Calculated properties

Task: estimate the r²SCAN with HSE06 band edges result for TiSi/InP(001) (remark: this method failed a lab check: a barrier's change between two contacts on one III–V crystal; this method failed a lab check: a barrier's change between two nitrides or other such compounds on Si or Ge).
Answer: electron barrier 0.324 eV and hole barrier 1.01 eV

Task: estimate the MACE-MPA-0 (machine-learned potential) result for monoclinic Al2Hf2C3 (C2/m, #12).
Answer: formation energy -0.49 eV per atom

Q: What does r2SCAN give for rhombohedral In3ZnPd3 (R-3m, #166)?
A: The mean interband ε2 from 800 to 2500 nm is 14.

Q: What does isotropic Eliashberg theory in r²SCAN give for orthorhombic Sc3SeS2 (Fddd, #70)?
A: The superconducting temperature by isotropic Eliashberg theory in r2SCAN is 3.1 K.

Q: What does r²SCAN+rVV10 give for triclinic C7H6CuMo2N4O7 (P-1, #2)?
A: The field gradient Vzz (Cu) is -8.86 ×10²¹ V/m², the field gradient's asymmetry (Cu) is 0.19, the quadrupole coupling size (Cu) is 47.2 MHz and the highest NQR line (Cu) is 23.7 MHz.

Q: What does r2SCAN give for rhombohedral AlZn2Ag (R3m, #160)?
A: The shear modulus is 24.4 GPa, the Young's modulus is 67.4 GPa, the Poisson ratio is 0.38, the density is 7.11 g/cm³, the hydrostatic bulk modulus is 94.0 GPa and the universal anisotropy index is 3.1.

Task: estimate the r2SCAN result for tetragonal Ir3MnHf4 (I4/mmm, #139).
Answer: field gradient's asymmetry (Hf) 0.85, quadrupole coupling size (Hf) 472 MHz and highest NQR line (Hf) 93.2 MHz

Task: estimate the HSE06 result for a (31-1) slab of monoclinic V3Sr2O8 (C2/m, #12) (top layer O, then O and V, from the bulk band edges).
Answer: surface electron affinity 3.10 eV

Task: estimate the r2SCAN result for tetragonal MgSc2H2 (I4/mmm, #139).
Answer: permittivity at 633 nm (ε1) -6.6 and permittivity at 633 nm (ε2) 19

Q: What does BEEF-vdW give for monoclinic BiAu5 (P2/m, #10)?
A: The density of states within about 0.2 eV of the Fermi level is 0.339 states/eV per atom.

Task: estimate the r²SCAN + spin-orbit coupling result for monoclinic AgCs3Se (P21/m, #11).
Answer: valence spin splitting 0.00 meV, valence spin splitting coefficient α 0.00 eV Å, conduction spin splitting 0.00 meV and conduction spin splitting coefficient α 0.00 eV Å

Task: estimate the r2SCAN result for BaCd2Ge2 (I4/mmm).
Answer: field gradient Vzz (Ba) 4.34 ×10²¹ V/m², field gradient's asymmetry (Ba) 0.00, quadrupole coupling size (Ba) 24.8 MHz, highest NQR line (Ba) 12.4 MHz, field gradient Vzz (Cd) -3.92 ×10²¹ V/m² and field gradient's asymmetry (Cd) 0.00